{"formula": "NaLi2AsS4", "sg": "I-42m", "xc": "r2SCAN", "unsigned quadrupole coupling constant (QCC) of Li [MHz]": 0.119, "Li NQR frequency ν_NQR (highest line) [MHz]": 0.060, "electric field gradient Vzz at As [×10²¹ V/m²]": 0.36, "As quadrupolar asymmetry parameter ηQ": 0.00, "unsigned quadrupole coupling constant (QCC) of As [MHz]": 2.69, "As NQR frequency ν_NQR (highest line) [MHz]": 1.34}
{"formula": "CuAu8Ge2", "sg": "#12", "xc": "r2SCAN", "unsigned quadrupole coupling constant (QCC) of Ge [MHz]": 3.35, "Ge NQR frequency ν_NQR (highest line) [MHz]": 0.555}
{"formula": "CsRbBeI4", "sg": "#11", "xc": "r²SCAN+rVV10", "unsigned quadrupole coupling constant (QCC) of Rb [MHz]": 6.79, "Rb NQR frequency ν_NQR (highest line) [MHz]": 3.84, "electric field gradient Vzz at Be [×10²¹ V/m²]": 0.083, "Be quadrupolar asymmetry parameter ηQ": 0.22, "unsigned quadrupole coupling constant (QCC) of Be [MHz]": 0.106, "Be NQR frequency ν_NQR (highest line) [MHz]": 0.053}
{"formula": "C11H15N3OS", "sg": "#2", "xc": "r²SCAN+rVV10", "unsigned quadrupole coupling constant (QCC) of S [MHz]": 33.6, "S NQR frequency ν_NQR (highest line) [MHz]": 19.2}
{"formula": "Sc2CrRh9", "sg": "P4/mmm", "xc": "r2SCAN", "unsigned quadrupole coupling constant (QCC) of Cr [MHz]": 1.50, "Cr NQR frequency ν_NQR (highest line) [MHz]": 0.750}
{"formula": "NbV2B6", "sg": "#191", "xc": "r2SCAN", "unsigned quadrupole coupling constant (QCC) of V [MHz]": 2.77, "V NQR frequency ν_NQR (highest line) [MHz]": 0.593, "electric field gradient Vzz at B [×10²¹ V/m²]": -0.34, "B quadrupolar asymmetry parameter ηQ": 0.42, "unsigned quadrupole coupling constant (QCC) of B [MHz]": 0.331, "B NQR frequency ν_NQR (highest line) [MHz]": 0.170}
{"formula": "ScMgPt2Ga4", "sg": "#38", "xc": "r2SCAN", "unsigned quadrupole coupling constant (QCC) of Mg [MHz]": 8.34, "Mg NQR frequency ν_NQR (highest line) [MHz]": 2.23}
{"formula": "LaMg3", "sg": "P63/mmc", "xc": "r2SCAN", "unsigned quadrupole coupling constant (QCC) of Mg [MHz]": 3.59, "Mg NQR frequency ν_NQR (highest line) [MHz]": 0.956}
{"formula": "K2CuTaS4", "sg": "#70", "xc": "r²SCAN+rVV10", "unsigned quadrupole coupling constant (QCC) of Cu [MHz]": 8.17, "Cu NQR frequency ν_NQR (highest line) [MHz]": 4.25, "electric field gradient Vzz at Ta [×10²¹ V/m²]": -12.0, "Ta quadrupolar asymmetry parameter ηQ": 0.73, "unsigned quadrupole coupling constant (QCC) of Ta [MHz]": 917, "Ta NQR frequency ν_NQR (highest line) [MHz]": 186}
{"formula": "Mg2PdSn", "sg": "Pmmn", "xc": "r2SCAN", "unsigned quadrupole coupling constant (QCC) of Pd [MHz]": 5.91, "Pd NQR frequency ν_NQR (highest line) [MHz]": 1.77, "electric field gradient Vzz at Sn [×10²¹ V/m²]": 5.29, "Sn quadrupolar asymmetry parameter ηQ": 0.32}
{"formula": "CsThBr5", "sg": "#15", "xc": "r²SCAN+rVV10", "unsigned quadrupole coupling constant (QCC) of Th [MHz]": 3289, "Th NQR frequency ν_NQR (highest line) [MHz]": 969}
{"formula": "Ta2Nb3Ru2", "sg": "C2/m", "xc": "r2SCAN", "unsigned quadrupole coupling constant (QCC) of Ru [MHz]": 50.7, "Ru NQR frequency ν_NQR (highest line) [MHz]": 14.5}
{"formula": "Sc3AsOS", "sg": "#11", "xc": "r2SCAN", "unsigned quadrupole coupling constant (QCC) of O [MHz]": 0.320, "O NQR frequency ν_NQR (highest line) [MHz]": 0.094, "electric field gradient Vzz at S [×10²¹ V/m²]": -0.86, "S quadrupolar asymmetry parameter ηQ": 0.44, "unsigned quadrupole coupling constant (QCC) of S [MHz]": 1.45, "S NQR frequency ν_NQR (highest line) [MHz]": 0.747}
{"formula": "Sr2MgNi3Sn4", "sg": "P-4m2", "xc": "r2SCAN", "unsigned quadrupole coupling constant (QCC) of Mg [MHz]": 1.27, "Mg NQR frequency ν_NQR (highest line) [MHz]": 0.380}
{"formula": "SrCaMg2Au4", "sg": "#166", "xc": "r2SCAN", "unsigned quadrupole coupling constant (QCC) of Ca [MHz]": 1.69, "Ca NQR frequency ν_NQR (highest line) [MHz]": 0.362, "electric field gradient Vzz at Mg [×10²¹ V/m²]": 2.42, "Mg quadrupolar asymmetry parameter ηQ": 0.00, "unsigned quadrupole coupling constant (QCC) of Mg [MHz]": 11.7, "Mg NQR frequency ν_NQR (highest line) [MHz]": 3.50}
{"formula": "Na3Al(BO3)2", "sg": "P-3m1", "xc": "r2SCAN", "unsigned quadrupole coupling constant (QCC) of B [MHz]": 2.72, "B NQR frequency ν_NQR (highest line) [MHz]": 1.36, "electric field gradient Vzz at O [×10²¹ V/m²]": -7.99, "O quadrupolar asymmetry parameter ηQ": 0.71, "unsigned quadrupole coupling constant (QCC) of O [MHz]": 4.94, "O NQR frequency ν_NQR (highest line) [MHz]": 1.37}